When Ca3PdAg2 intermetallic in Cmmm, #65 is calculated with r²SCAN, the volume of the unit cell (Z = 4) is 571.7 Å³.
When Li7AgO4 (lithium silver oxide) in P-43m, #215 is calculated with PBE+D2, the cell volume (12 atoms) is 109.7 Å³.
When In2GaAlO6 in R3 is calculated with r²SCAN, the unit-cell volume (hexagonal axes) is 324.9 Å³ and the number of formula units Z is 3.
We ran PBE on GaAl3O6 in R3 and found that its unit cell volume (hexagonal axes) is 272.3 Å³ and its number of atoms in the cell is 30.
We ran PBEsol on Zn12As7Te2 in C2/m, #12 and found that its volume of the unit cell is 900.5 Å³ and its number of formula units Z is 2.
When ZrCu intermetallic in P4/nmm, #129 is calculated with rev-vdW-DF2, the unit cell volume is 69.03 Å³ and the number of atoms in the cell is 4.
When Ac4AgGeP3 in R3m is calculated with r²SCAN+rVV10, the cell volume (hexagonal axes) is 807.0 Å³ and the number of atoms in the cell is 27.
We ran HSE06 on lead zirconate (PbZrO3) in Pbam, #55 and found that its conventional cell volume (Z = 8) is 573.2 Å³.
We ran MACE-MPA-0 (machine-learned potential) on Fe2Co2Pd3 intermetallic in R3m, #160 and found that its unit cell volume (hexagonal axes, Z = 3) is 282.6 Å³.
When AgSbV2O6 in R3 is calculated with optB88-vdW, the unit cell volume (hexagonal axes) is 388.0 Å³ and the number of formula units Z is 3.
When Ba2ZnBi2 intermetallic in Pmmn, #59 is calculated with r²SCAN, the cell volume is 384.4 Å³ and the number of formula units Z is 2.
When V7FeAg4O16 (vanadium iron silver oxide) in Pm, #6 is calculated with PBE+U, the volume of the unit cell (28 atoms) is 311.6 Å³.
When ScInN2 (scandium indium nitride) in R-3m, #166 is calculated with r²SCAN, the volume of the unit cell (hexagonal axes, 12 atoms) is 143.9 Å³ and the volume per atom is 11.99 Å³.
We ran HSE06 on Ti2VO4 (titanium vanadium oxide) in C2/m, #12 and found that its unit-cell volume is 154.7 Å³ and its number of formula units Z is 2.
When Bi8Pd3Rh intermetallic in C2/m, #12 is calculated with PBEsol, the volume of the unit cell is 574.4 Å³, the number of atoms in the cell is 24 and the volume per atom is 23.93 Å³.
When Pt5Li intermetallic in C2/m, #12 is calculated with r²SCAN, the cell volume V (12 atoms) is 176.7 Å³ and the volume per atom is 14.72 Å³.
We ran optB86b-vdW on InSiS3 in P-31m, #162 and found that its cell volume (10 atoms) is 218.7 Å³ and its volume per atom is 21.87 Å³.
We ran r²SCAN on LuSnGe in Cmcm and found that its unit-cell volume is 268.8 Å³ and its number of formula units Z is 4.
We ran rigid-ion Morse (force field) on Sr2SnO4 in Pbam and found that its unit cell volume (14 atoms) is 211.0 Å³.
When Sc2ZrN3 (scandium zirconium nitride) in P-3m1, #164 is calculated with r²SCAN, the unit cell volume is 69.54 Å³ and the number of formula units Z is 1.
When NaInAs2O7 in C2, #5 is calculated with r²SCAN, the cell volume V is 292.2 Å³ and the number of formula units Z is 2.
When bcc nickel is calculated with r²SCAN, the unit cell volume is 21.19 Å³ and the number of atoms in the cell is 2.
We ran PET-OMat-S (machine-learned potential) on In3GaSbBi3 in Pmm2, #25 and found that its unit cell volume is 238.8 Å³, its number of formula units Z is 1 and its volume per atom is 29.84 Å³.
We ran r²SCAN on WNF in P3, #143 and found that its conventional cell volume (72 atoms) is 851.0 Å³.
When FrTaSiS5 in P-1 is calculated with r²SCAN+rVV10, the unit-cell volume is 417.8 Å³ and the number of formula units Z is 2.
When Pd7Fe intermetallic in Fm-3m, #225 is calculated with LDA, the unit cell volume is 445.7 Å³ and the number of atoms in the cell is 32.
When BaPtGaSn2 in Imm2 is calculated with HSE06, the unit cell volume (10 atoms) is 253.8 Å³ and the volume per atom is 25.38 Å³.
When V3Ni in Pm-3n is calculated with r²SCAN, the conventional cell volume (Z = 2) is 99.92 Å³ and the volume per atom is 12.49 Å³.
We ran MACE-MPA-0 (machine-learned potential) on PNSe in I212121, #24 and found that its volume of the unit cell is 241.1 Å³ and its number of formula units Z is 4.
We ran PBEsol on TiNbN2 (titanium niobium nitride) in I41/amd, #141 and found that its conventional cell volume is 158.9 Å³ and its number of atoms in the cell is 16.
When (C2H5N2S2)(SCN) in P1 is calculated with r²SCAN+D4, the volume of the conventional unit cell is 211.7 Å³, the number of atoms in the cell is 14 and the volume per atom is 15.12 Å³.
When KAlHf2O6 (potassium aluminum hafnium oxide) in P4/mmm, #123 is calculated with PBEsol, the unit cell volume is 130.4 Å³, the number of atoms in the cell is 10 and the volume per atom is 13.04 Å³.